Calculated properties

MACE-MPA-0 (machine-learned potential) run on Ba4SO3 (Pm-3m) finished: unit cell volume (8 atoms) = 202.2 Å³
DFT-r2SCAN run on BaLa2In2S7 (Pbam) finished: unit cell volume (Z = 2) = 597.4 Å³, volume per atom = 24.89 Å³
DFT-r2SCAN run on anti-Ruddlesden-Popper Ca4P2O finished: unit cell volume = 302.7 Å³, number of formula units Z = 2
DFT-PBEsol run on Pd3In2PCl (R3m) finished: unit cell volume (hexagonal axes) = 390.5 Å³, number of formula units Z = 3
DFT-r2SCAN run on La2PtGe6 (Cm) finished: unit cell volume (18 atoms) = 402.8 Å³
MS-PBEl run on Pd4Al3Ga (Im-3m) finished: unit cell volume = 227.7 Å³, number of formula units Z = 2, volume per atom = 14.23 Å³
DFT-PBEsol run on TiMoCu2 (P4mm) finished: unit cell volume = 54.79 Å³, number of formula units Z = 1
SevenNet-0 (machine-learned potential) run on Sr2CrPbO6 (Fm-3m) finished: unit cell volume = 545.1 Å³, number of formula units Z = 4, volume per atom = 13.63 Å³